Calculated properties

Q: What does r2SCAN+rVV10 give for Sc3TaC3 (I4132)?
A: The cell volume (Z = 8) is 775.6 Å³.

Task: estimate the LAK result for InGa3P2Sb2 (P-4m2, tetragonal).
Answer: cell volume 216.6 Å³ and number of formula units Z 1

Q: What does r2SCAN+rVV10 give for LaInC (P4/nmm, tetragonal)?
A: The cell volume is 143.7 Å³ and the number of formula units Z is 2.

Q: What does PBE give for CdZnSSe (P3m1, trigonal)?
A: The cell volume is 99.12 Å³ and the number of atoms in the cell is 4.